Simulation summary

Crystal  Symmetry  Theory  Remark  Result
lanthanum borate  R3m  r2SCAN+rVV10  -  unit cell volume (hexagonal axes) 179.4 Å³; number of atoms in the cell 15; volume per atom 11.96 Å³
Ba2 Ca1 Sr3  C2/c  DFT-r2SCAN  -  unit cell volume (Z = 4) 1402 Å³
Co2 Ni1 Si6  P-3m1  MACE-MPA-0 (machine-learned potential)  -  cell volume 117.7 Å³; number of atoms in the cell 9
indium phosphide  P42/mnm  r2SCAN+rVV10  -  cell volume (Z = 4) 214.6 Å³; volume per atom 26.83 Å³
Co2 Mo1 Nb1 Ru2  Cm  DFT-PBEsol  -  unit cell volume 315.4 Å³; number of formula units Z 4
Mo3 N8 W5  P-3m1  DFT-PBE  doubtful: the cells may differ in a second way, such as a distortion that only some of them made, so their differences needn't come from the stated change  cell volume 162.9 Å³; number of formula units Z 1; volume per atom 10.18 Å³
Al2 Co1 Pt1  P4/mmm  MACE-MPA-0 (machine-learned potential)  -  cell volume V (4 atoms) 52.97 Å³; volume per atom 13.24 Å³
NiNb2N4  C2/m  DFT-r2SCAN  -  conventional cell volume (Z = 2) 183.0 Å³
SrIn5  P6/mmm  rev-vdW-DF2  -  cell volume (6 atoms) 169.5 Å³
Mn1 Ni15  Pm-3m  MEAM (force field)  -  volume of the conventional unit cell 176.3 Å³; number of formula units Z 1
Cl8 Mn1 Na2 Np1  P2/m  r2SCAN+U  -  cell volume (Z = 1) 320.9 Å³; volume per atom 26.74 Å³
As1 Sb3 Zn6  R-3m  PET-MAD-S 1.6 (machine-learned potential)  -  unit-cell volume (hexagonal axes) 703.6 Å³; number of atoms in the cell 30; volume per atom 23.45 Å³
As3 Mg4 Rb1  P4/mmm  DFT-PBEsol  -  unit cell volume 205.5 Å³; number of atoms in the cell 8
Co1 Mn1 Rh1 Sb1  F-43m  DFT-r2SCAN  -  unit cell volume 234.7 Å³; number of formula units Z 4
hcp potassium  P63/mmc  DFT-r2SCAN  -  conventional cell volume 152.5 Å³; number of atoms in the cell 2
Fe2 Na2 O1 Se2  I4/mmm  DFT-PBEsol  -  unit cell volume (Z = 2) 235.4 Å³; volume per atom 16.82 Å³
Bi2 Ce1 Np1 O8  P-1  DFT-r2SCAN  -  cell volume 168.7 Å³; number of formula units Z 1; volume per atom 14.06 Å³
B4 Ir1 Pt1 V4  Immm  DFT-r2SCAN  -  conventional cell volume (20 atoms) 204.8 Å³
Co1 Ge4 Mn2 Ru1 Y2  C222  r2SCAN+rVV10  -  unit cell volume 336.9 Å³; number of atoms in the cell 20; volume per atom 16.85 Å³
Pb3 Y1  Pm-3m  DFT-PBE  -  unit cell volume 117.6 Å³; number of atoms in the cell 4
Ag1 Al1 Ba1 Ga1 Sn1  C2  DFT-PBEsol  -  volume of the conventional unit cell (Z = 2) 242.3 Å³
H1 La2 O2 P1  Cmcm  r2SCAN+D4  -  cell volume (24 atoms) 417.4 Å³
C3 Ge5  P-43m  MACE-MPA-0 (machine-learned potential)  -  volume of the conventional unit cell (8 atoms) 116.7 Å³; volume per atom 14.59 Å³
Au1 Ge1 Lu1  P63mc  PET-OMAD-S (machine-learned potential)  -  cell volume (Z = 2) 116.9 Å³